Computed values

1. Mn2Fe2Ta2O9 (P-3c1, no. 165): PBE+U net magnetic moment 0.00 μB/formula unit